Computed values

Crystal & Space group & Method & Remark & Result \\
\hline
AuCdIn₈ & C222 & PET-OMAD-S (machine-learned potential) & - & unit-cell volume 500.4 Å³; number of atoms in the cell 20 \\
Ir2CuAl4 & R-3m & r2SCAN meta-GGA & - & unit-cell volume (hexagonal axes) 306.7 Å³; number of formula units Z 3 \\
LaCo₂AsN & Cmcm & r2SCAN+rVV10 & - & unit-cell volume 288.6 Å³; number of formula units Z 4; volume per atom 14.43 Å³ \\
BiGaO₃ & R32 & DFT (PBEsol) & - & unit-cell volume (hexagonal axes, 30 atoms) 386.0 Å³ \\
RhSiSb & P2₁/c & r2SCAN+rVV10 & - & unit-cell volume 217.4 Å³; number of atoms in the cell 12; volume per atom 18.12 Å³ \\
HgZnSeTe & R3m & Stillinger-Weber (force field) & - & unit-cell volume (hexagonal axes, 12 atoms) 338.7 Å³ \\
Cu₂CaGeTe₄ & I4̄2m & DFT (PBEsol) & - & unit-cell volume 472.4 Å³; number of atoms in the cell 16; volume per atom 29.52 Å³ \\
Pb₃Si₅C₄ & P3m1 & DFT (PBEsol) & - & unit-cell volume (Z = 1) 203.3 Å³ \\
TiAl3-type Pd₃In & I4/mmm & SOGGA & - & unit-cell volume 123.7 Å³; number of atoms in the cell 8 \\
Hf2S2SeTe & P3m1 & rVV10 & - & unit-cell volume 153.3 Å³; number of atoms in the cell 6 \\
Ba₄AsP₁₁ & P1 & PBEsol+D3(BJ) & - & unit-cell volume 374.0 Å³; number of formula units Z 1 \\
ThCr₂Si₂C & P4/mmm & DFT (PBEsol) & - & unit-cell volume (Z = 1) 83.22 Å³ \\
In2AlP3 & P3m1 & DFT (PBE) & - & unit-cell volume 146.8 Å³; number of atoms in the cell 6 \\
Er & P63/mmc & SCAN & - & unit-cell volume 59.72 Å³; number of atoms in the cell 2 \\
GeSiO₄ & I4̄ & MACE-MPA-0 (machine-learned potential) & - & unit-cell volume 195.3 Å³; number of formula units Z 2 \\
Ag₂CrF₈ & P1̄ & r2SCAN meta-GGA & - & unit-cell volume 139.7 Å³; number of formula units Z 1; volume per atom 12.70 Å³ \\
Li₂PdAl & F4̄3m & r2SCAN meta-GGA & - & unit-cell volume (Z = 4) 223.2 Å³ \\
Te3Se & Im-3m & r2SCAN+rVV10 & - & unit-cell volume (8 atoms) 234.8 Å³; volume per atom 29.35 Å³ \\
FeCoMn₂ & Fm3̄m & DFT (PBEsol) & - & unit-cell volume 173.5 Å³; number of atoms in the cell 16 \\
zinc-blende ZnS & - & Stillinger-Weber (force field) & - & unit-cell volume 158.0 Å³; number of formula units Z 4 \\
EuCd₂ & Imma & MACE-MPA-0 (machine-learned potential) & - & unit-cell volume (Z = 4) 340.4 Å³; volume per atom 28.37 Å³ \\
Ga₂Se₂Te & I4₁md & SG4 & - & unit-cell volume 558.8 Å³; number of atoms in the cell 20; volume per atom 27.94 Å³ \\
indium antimonate & P3₁21 & MACE-MPA-0 (machine-learned potential) & - & unit-cell volume (Z = 3) 341.5 Å³; volume per atom 18.97 Å³ \\
rock-salt rubidium hydride & Fm3̄m & PET-OMAD-S (machine-learned potential) & - & unit-cell volume 208.9 Å³; number of atoms in the cell 8; volume per atom 26.11 Å³ \\
BaZn₂O₃ & Immm & HSE06 hybrid DFT & - & unit-cell volume (Z = 2) 159.7 Å³; volume per atom 13.31 Å³ \\
Fe₂Ga₂S₅ & P3̄m1 & rVV10 & not the ground state & unit-cell volume 173.7 Å³; number of atoms in the cell 9 \\
K2LiBO3 & C2 & DFT (PBE) & - & unit-cell volume 395.4 Å³; number of formula units Z 4 \\
dipotassium tetratungstate & P1̄ & r2SCAN+rVV10 & - & unit-cell volume (19 atoms) 275.9 Å³; volume per atom 14.52 Å³ \\
MoTaTe4 & P-6m2 & rev-vdW-DF2 & - & unit-cell volume (Z = 1) 156.5 Å³ \\
Al₅P₂As₃ & R3m & DFT (PBE) & - & unit-cell volume (hexagonal axes, 30 atoms) 672.8 Å³ \\
MgPtAu₆ & I4/mmm & MACE-MPA-0 (machine-learned potential) & - & unit-cell volume 281.3 Å³; number of formula units Z 2 \\
W₄Mo₃N₇ & P3m1 & PET-OMat-S (machine-learned potential) & - & unit-cell volume 144.1 Å³; number of atoms in the cell 14 \\